CaMnSi (P4/nmm); r²SCAN; energy above the ground-state hull 0.0 meV per atom; E_coh 3.85 eV per atom; density ρ 3.29 g/cm^3
As1 Ca1 Se1 Y1 (No. 160); r²SCAN+rVV10; energy above the ground-state hull 79 meV per atom; E_coh 5.08 eV per atom; density ρ 4.63 g/cm^3
Cl6 Cs1 In2 Pu1 (No. 1); r²SCAN+rVV10; energy above the ground-state hull 76 meV per atom; E_coh 3.60 eV per atom; density ρ 4.21 g/cm^3; energy of formation including the spin-orbit interaction -1.820 eV per atom
lead telluride (PbTe) (No. 194); r²SCAN+rVV10; energy above the ground-state hull 44 meV per atom; E_coh 3.25 eV per atom; density ρ 8.01 g/cm^3; energy of formation including the spin-orbit interaction -0.361 eV per atom [measured: PbTe (Fm-3m): cohesive energy = 465 kJ/mol (heats of formation); PbTe (NaCl type (B1), Fm-3m): formation enthalpy = -70.2 kJ/mol (298 K); PbTe (altaite, Fm-3m): density = 8.16 g/cm³ (293 K)]